Formula  Space group  System  Theory  Result
terbium indium antimonide (TbInSb2)  P21/m  -  r2SCAN+rVV10  heat of formation -0.72 eV/atom
La2O2Te  I4/mmm  zirconium-on-lanthanum substitution (Zr_La)  r2SCAN with HSE06 band edges  zero-phonon line energy E_ZPL for capture of a hole by the defect with charge 0 1.82 eV; Franck–Condon relaxation energy on hole trapping by the 0 charge state 0.46 eV; mean energy of the phonons coupled to hole capture by a centre of charge 0 47 meV; lower bound on the Huang–Rhys factor S for hole capture in charge state 0 9.9; classical energy barrier for hole capture by multiphonon emission at charge 0 1.01 eV; peak photon energy emitted if hole capture by the 0 charge state is radiative 1.36 eV